| compound | symmetry | case | method | atomic volume [Å³ per atom] |
|---|---|---|---|---|
| Cu2ZnSnS2Te2 | Fmm2 | at 4 GPa | PBEsol | 22.2 |
| ZrNb2C2 | Immm | - | r²SCAN | 14.2 |
| CoFe3La2 | R-3m | - | r²SCAN | 17.7 |
| TlHgSe | C2/m | - | r²SCAN | 30.1 |
| ZrNaPO5 | C2/c | +1.2% biaxial strain in the (001) plane | MACE-MPA-0 (machine-learned potential) | 13.6 |
| AlCr2B | P6_3/mmc | +1.6% uniaxial strain along [11-20] | SevenNet-0 (machine-learned potential) | 10.9 |
| RhTa | Cmcm | - | r²SCAN | 16.0 |
| GaYH2 | Cmcm | - | r2SCAN+rVV10 | 11.9 |